DFT results

ZnBiAg₂F₈ in P2/m
functional: r2SCAN meta-GGA
remark: has imaginary modes; may be too low, without LO-TO splitting
highest phonon frequency: 425 cm-1

FeBa₁₂Si₃S₂₀ in Pm
functional: r²SCAN+rVV10
highest phonon frequency: 570 cm-1
highest longitudinal phonon frequency at gamma: 568 cm-1
mean phonon frequency: 186 cm-1
Debye temperature of the mean phonon frequency: 356 K
widest phonon gap: 91 cm-1
zero point energy: 34.5 meV/atom